{"formula": "Ti2MoRu", "sg": "P4/mmm", "case": "neutral Ti vacancy, 32-atom cell, from the pure elements", "xc": "HSE06 hybrid DFT", "remark": "doubtful: it includes the strain energy of another functional's geometry", "E_form [eV]": 3.7}
{"formula": "Al5As3Se3", "sg": "Pm", "case": "neutral Se vacancy (2-fold site), 33-atom cell, from the pure elements", "xc": "vdW-DF", "remark": "doubtful: it includes the strain energy of another functional's geometry", "E_form [eV]": 1.9}
{"formula": "cubic Sc₄SeS₃", "sg": "Pm-3m", "case": "V(Se)[0], supercell size: 32 atoms, reference: pure elements", "xc": "HSE06 hybrid DFT", "remark": "doubtful: it includes the strain energy of another functional's geometry", "E_form [eV]": 3.2}
{"formula": "tetragonal CaRuFeP₂", "sg": "I-4m2", "case": "Feᵢ[0], supercell size: 25 atoms, reference: pure elements", "xc": "SevenNet-0 (machine-learned potential)", "E_form [eV]": 2.1}
{"formula": "MnCl2Br2", "sg": "P-1", "case": "neutral Mn vacancy, 30-atom cell, from the pure elements", "xc": "GAM", "remark": "doubtful: it includes the strain energy of another functional's geometry", "E_form [eV]": 3.0}
{"formula": "TiTaIr2Co4", "sg": "Pmm2", "case": "neutral Ta-on-Ir antisite (next to 6 Co, 2 Ir, 2 Ta and 2 Ti), 32-atom cell, from the pure elements", "xc": "MACE-MPA-0 (machine-learned potential)", "E_form [eV]": 1.0}
{"formula": "hexagonal Mg₁₅Sb", "sg": "P-6m2", "case": "Arᵢ[0], 48-atom supercell, Sb-rich conditions", "xc": "r2SCAN meta-GGA", "E_form [eV]": 4.6}
{"formula": "cubic TiNbMo₂", "sg": "F-43m", "case": "Ti(Mo)[0] (next to 4 Mo and 4 Ti), supercell size: 32 atoms, reference: pure elements", "xc": "MS-B86bl", "remark": "doubtful: it includes the strain energy of another functional's geometry", "E_form [eV]": 0.2}